Calculated properties

Al3Fe4Mn (space group P4/mmm), +2% [001] uniaxial strain by PBEsol+DMFT => Sommerfeld constant 58.720 mJ/(mol K²)
Co3Hf2Ru (space group P63/mmc) by DFT-r2SCAN => formation energy relative to the convex hull 130 meV per atom, cohesive energy (E_coh) 5.85 eV/atom, DOS at E_F 0.70 per eV per atom, bare linear specific-heat coefficient γ_b 9.96 mJ/(mol K²), crystal density 12.3 g/cm^3, E_form (SOC) -0.323 eV/atom
CLa2NNi4Sb2 (space group C2/m) by PBEsol+DMFT => Sommerfeld constant 20.97 mJ/(mol K²)
MgNi4Sc (space group F-43m) by PBEsol+DMFT => Sommerfeld constant 13.194 mJ/(mol K²)
rock salt CaSe by r2SCAN, harmonic, at constant volume => harmonic heat capacity C_V at 298 K (r2SCAN) 47.6 J/(mol K) [experimental value: heat capacity = 11.5 cal/(mol K) (298.15 K)]
Y6C2Bi3 (space group I4/mmm) by r2SCAN+rVV10 => formation energy relative to the convex hull 21 meV per atom, cohesive energy (E_coh) 5.28 eV/atom, DOS at E_F 0.32 per eV per atom, bare linear specific-heat coefficient γ_b 8.2 mJ/(mol K²), crystal density 6.83 g/cm^3, E_form (SOC) -0.795 eV/atom
Sc5Pd3 (space group P63/mcm) by DFT-r2SCAN => formation energy relative to the convex hull 35 meV per atom, cohesive energy (E_coh) 4.74 eV/atom, DOS at E_F 0.86 per eV per atom, bare linear specific-heat coefficient γ_b 16.24 mJ/(mol K²), crystal density 5.75 g/cm^3
PtSiV6 (space group Pm-3) by DFT-PBEsol => lowest optical phonon frequency at Γ (imaginary shown as negative) 152.6 cm⁻¹, direction-averaged CLTE at 300 K 7.472 10⁻⁶/K, average Grüneisen parameter at 300 K 1.745, Cp (300 K) 183.92 J/(mol K), S(298.15 K) 216.48 J/(mol K)
Bi3RhO7 (space group C2221) by DFT-r2SCAN => formation energy relative to the convex hull 44 meV per atom, cohesive energy (E_coh) 4.04 eV/atom, DOS at E_F 0.46 per eV per atom, bare linear specific-heat coefficient γ_b 12.0 mJ/(mol K²), crystal density 9.23 g/cm^3, E_form (SOC) -0.987 eV/atom
AlCo4GaTi2 (space group I-4m2) by PBEsol+DMFT => Sommerfeld constant 26.712 mJ/(mol K²)
UO2Cl2 (space group Pnma) by DFT-r2SCAN => vibrational entropy at 50 K 21.5 J/(mol K), vibrational entropy at 100 K 56.0 J/(mol K), vibrational entropy at 200 K 113.5 J/(mol K), vibrational entropy at 298 K 154.0 J/(mol K), vibrational entropy at 600 K 233.0 J/(mol K), vibrational entropy at 1000 K 294.5 J/(mol K) [experimental value: standard entropy = 150.5 J/(mol K) (298.15 K)]
O4PdSb (space group Pnc2) by DFT-r2SCAN => formation energy relative to the convex hull 23 meV per atom, cohesive energy (E_coh) 4.03 eV/atom, DOS at E_F 0.23 per eV per atom, bare linear specific-heat coefficient γ_b 3.30 mJ/(mol K²), crystal density 7.09 g/cm^3, E_form (SOC) -1.025 eV/atom
Pr(OH)3 (space group P63/m) by DFT-r2SCAN => vibrational entropy at 50 K 7.0 J/(mol K), vibrational entropy at 100 K 26.6 J/(mol K), vibrational entropy at 200 K 72.8 J/(mol K), vibrational entropy at 298 K 113.4 J/(mol K), vibrational entropy at 600 K 203.0 J/(mol K), vibrational entropy at 1000 K 276.5 J/(mol K) [experimental value: standard entropy = 131.7 J/(mol K) (hexagonal, 298 K)]
Tm-123 (Ba2Cu3O7Tm) by DFT-r2SCAN => formation energy relative to the convex hull 14 meV per atom, DOS at E_F 0.19 per eV per atom, bare linear specific-heat coefficient γ_b 5.9 mJ/(mol K²), crystal density 7.29 g/cm^3, total moment (4f moments not included) 0.00 μB per formula unit
AlNb3Ti4 (space group P4/mmm) by DFT-r2SCAN => formation energy relative to the convex hull 58 meV per atom, cohesive energy (E_coh) 5.30 eV/atom, DOS at E_F 1.00 per eV per atom, bare linear specific-heat coefficient γ_b 18.80 mJ/(mol K²), crystal density 5.99 g/cm^3
Hf3InN2 (space group P63/mmc) by DFT-r2SCAN => formation energy relative to the convex hull 27 meV per atom, cohesive energy (E_coh) 6.55 eV/atom, DOS at E_F 0.39 per eV per atom, bare linear specific-heat coefficient γ_b 5.52 mJ/(mol K²), crystal density 12.53 g/cm^3, E_form (SOC) -1.369 eV/atom
Al2Zr3 (space group P4/mbm) by DFT-r2SCAN => formation energy relative to the convex hull 42 meV per atom, cohesive energy (E_coh) 5.29 eV/atom, DOS at E_F 0.97 per eV per atom, bare linear specific-heat coefficient γ_b 11.45 mJ/(mol K²), crystal density 5.30 g/cm^3 [experimental value: Al2Zr3 (P42/mnm): density = 5.34 g/cm³ (X-ray density)]
Ag5In (space group Amm2) by DFT-r2SCAN => formation energy relative to the convex hull 20 meV per atom, cohesive energy (E_coh) 2.81 eV/atom, DOS at E_F 0.24 per eV per atom, bare linear specific-heat coefficient γ_b 3.36 mJ/(mol K²), crystal density 10.02 g/cm^3
MoNb2S6 (space group R-3) by PBEsol+DMFT => Sommerfeld constant 15.543 mJ/(mol K²)
GaNSc2Ti (space group P4/mmm) by DFT-r2SCAN => formation energy relative to the convex hull 58 meV per atom, cohesive energy (E_coh) 5.27 eV/atom, DOS at E_F 0.40 per eV per atom, bare linear specific-heat coefficient γ_b 4.70 mJ/(mol K²), crystal density 4.68 g/cm^3
CaIn5PdPt (space group Imm2) by DFT-r2SCAN => formation energy relative to the convex hull 74 meV per atom, cohesive energy (E_coh) 3.52 eV/atom, DOS at E_F 0.30 per eV per atom, bare linear specific-heat coefficient γ_b 5.60 mJ/(mol K²), crystal density 8.28 g/cm^3, E_form (SOC) -0.535 eV/atom
SrIrGa2 (space group P63/mmc) by DFT-r2SCAN => formation energy relative to the convex hull 34 meV per atom, cohesive energy (E_coh) 4.26 eV/atom, DOS at E_F 0.59 per eV per atom, bare linear specific-heat coefficient γ_b 5.60 mJ/(mol K²), crystal density 8.01 g/cm^3, E_form (SOC) -0.607 eV/atom
AgAl4Ge3La2 (space group P-4m2) by DFT-r2SCAN => formation energy relative to the convex hull 135 meV per atom, cohesive energy (E_coh) 4.07 eV/atom, DOS at E_F 0.39 per eV per atom, bare linear specific-heat coefficient γ_b 9.1 mJ/(mol K²), crystal density 5.69 g/cm^3
Cu3Sn:Fe,Al (6 Fe_Cu per 30 Cu sites, 2 Al_Sn per 10 Sn sites) by DFT-r2SCAN => relative formation volume ΔV_f/V_elements -8.31 %, formation energy -0.0148 eV/atom, E(compound) − E(competing phases) 0.047 eV/atom